compound	symmetry	case	method	median free path (heat carriers) [nm]	median speed (heat carriers) [km/s]	median lifetime (heat carriers) [ps]
hcp Re	P6$_3$/mmc	600 K	r²SCAN	28	2.2	13
BaCo2V2O8	I41/acd	at 600 K	r2SCAN+U	9.5	2.5	3.8
kermesite (Sb$_2$OS$_2$)	-	300 K	r2SCAN+rVV10	22	1.9	11
Cu2AlBSe4	I-4	at 600 K	r²SCAN	47	2.5	17
Mg$_6$GeO$_8$	Fm$\bar{3}$m	300 K	r²SCAN	54	5.2	9.4
BaVO2(AsO4)	P21/c	at 300 K	r²SCAN	19	2.3	7.2
FrNiCoF$_6$	Imma	300 K	r2SCAN+U	2.5	1.7	1.3
La$_4$N$_2$S$_3$	C2/c	300 K	r²SCAN	29	2.6	11